Computed values

Compound  Space group  Case  Functional  Remark  Midgap formation energy [eV]
orthorhombic sodium monophosphide  P2_12_12_1  C(P), Wyckoff site 4a, (x, y, z) = (0.11, 0.56, 0.53), atomic chemical potentials minimizing the defect formation energy  r²SCAN with HSE06 band edges  -  2.62
orthorhombic Mg2HgS3  Fdd2  Hg(Mg), Wyckoff site 16b, x = 0.0, y = 0.17, z = 0.5, growth conditions minimizing the defect formation energy  r²SCAN with HSE06 band edges  further charges may be stable  0.09
orthorhombic cobalt sulfoantimonide  Pbca  V(Co), defect formation energy minimized over growth conditions  r²SCAN with HSE06 band edges  further charges may be stable  1.59
orthorhombic Si2(CN2)N2  Aea2  Ta(i), chemical potential limit: equilibrium with host decomposition phases  r²SCAN with HSE06 band edges  further charges may be stable  5.49
monoclinic CaAcAgTe3  P2_1/m  V(Ac), defect formation energy minimized over growth conditions  r²SCAN+rVV10 with HSE06 band edges  further charges may be stable  1.93
chalcopyrite-type CuPN2  -  S(N), chemical potential limit: equilibrium with host decomposition phases  r²SCAN with HSE06 band edges  -  3.13
monoclinic Cd2Sn2AsP3  C2  Sb(Sn), defect formation energy minimized over growth conditions  r²SCAN+rVV10 with HSE06 band edges  -  0.80
rhombohedral Sr6CaHf(BO3)6  R-3  Li(Sr), defect formation energy minimized over growth conditions  r²SCAN with HSE06 band edges  further charges may be stable  0.05
monoclinic Sb2AsS2  C2/m  Se(S), 4i site at (0.2, 0, 0.74), under the growth conditions most favorable for the defect  r²SCAN+rVV10 with HSE06 band edges  -  0.00
trigonal antimony(III) iodide  -  Sb(i), chemical potential limit: equilibrium with host decomposition phases  r²SCAN+rVV10 with HSE06 band edges  further charges may be stable  1.42
orthorhombic HfP2S6  Fdd2  F(S), Wyckoff site 16b, x = 0.01, y = 0.27, z = 0.33, growth conditions minimizing the defect formation energy  r²SCAN+rVV10 with HSE06 band edges  -  1.26
BaSi2-type barium digermanide  -  Al(Ge), Wyckoff 4c, x = 0.42, y = 0.25, z = 0.59, in the chemical potential limit that most favors the defect  r²SCAN with HSE06 band edges  -  0.88